P63/mmc Co(0001) on Pmc21 InGaN2(010) [wurtzite (10-10)] | r2SCAN+rVV10 | shortest interatomic distance across the interface 2.07 Å | potential step due to the interface dipole 0.89 eV
triclinic InMnO3 (P-1) | r2SCAN+U | effective mass m_n* for electrons 8° away from the c axis 2.1 m₀ | effective mass of electrons at an angle of 16° to the crystallographic a axis 6.8 m₀ | conduction-band effective mass 18° off the ac-plane normal 14 m₀